DFT results

monoclinic gallium(III) oxide
functional: PET-OMat-S+D3(BJ) (machine-learned potential)
volume of the conventional unit cell (Z = 4): 216.0 Å³